First-principles data

* GaSeCl (P21/m, #11): BEEF-vdW calculated band gap E_g 2.19 eV
* BaYAgTe3 (C2/m): HSE06 calculated band gap E_g 1.18 eV
* KCuPuBr5 (C2/c): HSE06 calculated band gap E_g 2.69 eV
* SrGaAlSe4 (strontium gallium aluminum selenide) (P4/nbm, #125): PBEsol calculated band gap E_g 1.67 eV
* Mg30ZnVO32 (P4/mmm): HSE06 calculated band gap E_g 3.14 eV
* AgCd2GaTe4 (silver cadmium gallium telluride) (I-42m, #121), (001) in-plane biaxial strain of +1%: DD-r²SCANH calculated band gap E_g 1.49 eV
* GaIn2B2N5 (Cm): HSE06 calculated band gap E_g 2.22 eV
* GaAl3PAs3 (Cm), -1.5% biaxial strain in the (010) plane: LMBJ calculated band gap E_g 1.98 eV
* Sr2ZrPbO6 (strontium zirconium lead oxide) (P21/c, #14): HSE06 calculated band gap E_g 3.78 eV
* MnInCrS4 (manganese indium chromium sulfide) (Imma, #74): HSE06 calculated band gap E_g 2.25 eV
* tellurium (Te) (R-3, #148), pressurized to 2 GPa: HSE06 calculated band gap E_g 0.84 eV [observed: Te (P3121) at ambient pressure: band gap 0.33 eV (298 K)]
* TiCo2Se3 (titanium cobalt selenide) (P21/m, #11), atomically thin sheet, 1-layer slab: r²SCAN+rVV10 calculated band gap E_g 0.00 eV
* intermetallic HfAu4In (C2/m, #12): r2SCAN calculated band gap E_g 0.00 eV
* intermetallic ZrTiNi (P4/nmm, #129): HSE06 calculated band gap E_g 0.00 eV
* VAg5O4F2 (Amm2, #38): HSE06 calculated band gap E_g 1.99 eV
* RaPtO3 (radium platinum oxide) (P63mc, #186): HSE06 calculated band gap E_g 3.68 eV